| Compound | Symmetry | Theory | Result |
|---|---|---|---|
| Gd$_2$YN$_3$ | P$\bar{3}$m1 | r²SCAN | Pugh ratio (K/G) 1.37; longitudinal sound velocity 6.28 km/s; shear wave velocity 3.82 km/s; average acoustic velocity 4.22 km/s; θ$_D$ 507 K; κ$_{min}$ 1.3 W/mK |
| scheelite-type potassium tetraoxoruthenate(VII) | - | r²SCAN | electron band mass 5.80 m_0 |
| alpha-ruthenium tetraphosphide | - | PBEsol | bulk modulus B 165 GPa |
| Nb$_2$NiPd | P4/mmm | r²SCAN | real part of the relative permittivity at 633 nm -12; ε″(633 nm) 21 |
| Mg$_2$GaWO(OH)$_5$Se$_2$ | Pm | r2SCAN+rVV10 | E$_{form}$ -1.60 eV/atom |
| Rb$_4$NaLu$_3$Ta$_2$O$_{12}$ | P2$_1$ | r2SCANh | E$_{form}$ -2.95 eV/atom |
| CrMnNi$_4$Sn$_2$ | R$\bar{3}$m | r²SCAN | CIELAB lightness 74; CIE 1976 a* coordinate -1; b* value 13; metric chroma C*$_{ab}$ 13 |
| Co$_2$Pd$_2$O$_7$ | Fd$\bar{3}$m | r2SCAN+U | imaginary dielectric function ε$_2$ (interband only) at 3 eV 11; imaginary dielectric function ε$_2$ (interband only) at 5 eV 7.6 |